First-principles data

Calculations on tetragonal F2O in P42/mnm, no. 136 with rev-vdW-DF2 yield an E_f of 0.43 eV/atom. Calculations on InCl3 in C2/m with MACE-MPA-0 (a learned potential that was trained on PBE), at its own relaxed structure and not DFT's yield an E_f of -1.10 eV/atom. In the lab, it shows a formation enthalpy of -128.4 kcal/mol (298 K). With DFT (r2SCAN), we obtain for trigonal O6ScTa2 in P321, no. 150 an E_f of -3.18 eV/atom. With OFR2, we obtain for Mg2CoAl in P63/mmc an E_f of -0.05 eV/atom. With DFT (r2SCAN), we obtain for cubic Ge6Ru7U4 in Im-3m, no. 229 an E_f of -0.58 eV/atom. Calculations on monoclinic B4Co3Mn in Pm, no. 6 with DFT (r2SCAN) yield an E_f of -0.28 eV/atom. With OFR2, we obtain for monoclinic ordered Y2NiSi0.5Ge1.5 in Cm, no. 8 (remark: doubtful: it includes the strain energy of another functional's geometry) an E_f of -0.87 eV/atom. With r2SCAN+rVV10, we obtain for triclinic C14H11Cl3N4O2 in P-1, no. 2 an E_f of -0.18 eV/atom. Calculations on orthorhombic Cl2Cr in Pnnm, no. 58 with r2SCAN+U yield an E_f of -1.35 eV/atom. Experiment gives Cl2Cr (Pnnm) a formation enthalpy of -395 kJ/mol (298 K). With r2SCAN+rVV10, we obtain for Nd2NI3 in C2/m an E_f of -1.70 eV/atom. Calculations on orthorhombic ordered MgSe0.25S0.25Te0.5 in Aem2, no. 39 with PET-MAD-S 1.6+D3(BJ) (machine-learned potential) yield an E_f of -1.31 eV/atom. Calculations on Cu2IrGa in P4/mmm with DFT (r2SCAN) yield an E_f of -0.21 eV/atom. Calculations on hexagonal IrTaZn in P-62m, no. 189 with DFT (r2SCAN) yield an E_f of -0.47 eV/atom. With optB88-vdW, we obtain for triclinic Sc2Se5Sn in P-1, no. 2 (remark: doubtful: it includes the strain energy of another functional's geometry) an E_f of -1.09 eV/atom. With DFT (r2SCAN), we obtain for rhombohedral CHfTi2 in R-3m, no. 166 an E_f of -0.49 eV/atom. With DFT (r2SCAN), we obtain for Ba5Ir2O10 in C2221 an E_f of -2.19 eV/atom. With DFT (r2SCAN), we obtain for orthorhombic Hf2MgO5 in Pnma, no. 62 (no spin) an E_f of -3.53 eV/atom. Calculations on La6FeBr10 in P41 with r2SCAN+rVV10 yield an E_f of -1.85 eV/atom. With BEEF-vdW, we obtain for monoclinic Ba3CdMg3Pd3Zn2 in Cm, no. 8 an E_f of -0.45 eV/atom. With r2SCAN+rVV10, we obtain for C20H20Cu5N6O14 in P-1 an E_f of -0.43 eV/atom. With hybrid DFT (HSE06), we obtain for orthorhombic N3TaZn2 in Cmc21, no. 36 an E_f of -0.58 eV/atom. With DFT (r2SCAN), we obtain for monoclinic Cu2Pd3Pt4 in C2/m, no. 12 an E_f of -0.09 eV/atom. Calculations on monoclinic Al4BaSe7 in Pc, no. 7 with optB88-vdW yield an E_f of -1.19 eV/atom. With hybrid DFT (HSE06), we obtain for monoclinic Ba4BiInO8 in C2/m, no. 12 an E_f of -2.15 eV/atom.